[r2SCAN meta-GGA] tetragonal CeAg2Si2 [I4/mmm]: net magnetic moment = 0.00 μB per formula unit
[r2SCAN+U] orthorhombic Fe4O5 [Cmcm]: total spin moment per formula unit = 0.00 μB
[r2SCAN meta-GGA] orthorhombic EuTaWB6 [Imm2] (remark: the magnetic order is undecided): net magnetic moment per formula unit = 0.00 μB
[r2SCAN meta-GGA] orthorhombic Mo2FeB2 [Immm]: total magnetic moment = 0.00 μB/formula unit
[r2SCAN meta-GGA] cubic MnCu3 [Pm-3m]: net moment = 0.00 μB/formula unit
[r2SCAN meta-GGA] orthorhombic Sc3B [Cmcm] (remark: the magnetic order is undecided): total magnetic moment per formula unit = 0.99 μB
[PBE+U] trigonal Ba3MgV2O9 [P-3m1]: net magnetic moment = 0.00 μB/formula unit
[r2SCAN+U] monoclinic Ca6Co3ScO12 [C2]: total spin moment per formula unit = 0.00 μB